C17H19ClN2S (Pc) / DFT-HSE06 / computed minimum vertical gap between the valence and conduction bands 5.09 eV / computed Eg (with SOC) 5.09 eV
α-PbO2-type magnesium fluoride, Cl_F / r2SCAN with HSE06 band edges / number of unpaired electrons (q = +2) 0.00 / number of unpaired electrons (q = +1) 1 / number of unpaired electrons (q = 0) 0.00
TlLu2F7 (Cmmm) / DFT-r2SCAN / mh* (∥ b) 5.7 m₀ / hole mass along the a-axis 7.4 m₀ / effective hole mass along the crystallographic c axis 13 m₀
Cu3Au4Al (I4/mmm) / DFT-r2SCAN / optical reflectivity R at 450 nm 46 % / optical reflectivity R at 550 nm 65 % / optical reflectivity R at 633 nm 85 % / optical reflectivity R at 650 nm 88 %
Sc6Ir3RuTl2 (I4mm) / SG4 / computed E_gap 0.00 eV
InGeS3 (P-31m), electrons / r2SCAN+SOC / S at carrier concentration 1e+18 cm⁻³ and T = 300 K -295 uV/K / S at carrier concentration 1e+19 cm⁻³ and T = 300 K -122 uV/K / S at carrier concentration 1e+20 cm⁻³ and T = 300 K -33 uV/K
ZnPtAsO6 (P-31c) / DFT-r2SCAN / shear modulus of elasticity 66.1 GPa / elastic modulus 175 GPa / Poisson's ratio 0.32 / calculated density 7.61 g cm⁻³ / K 150 GPa / A^U 1.1
K2AcNpTe4 (P2/m) / r2SCAN+rVV10 / cohesive energy 4.17 eV atom⁻¹ / calculated density 5.63 g cm⁻³ / formation energy with SOC -1.556 eV atom⁻¹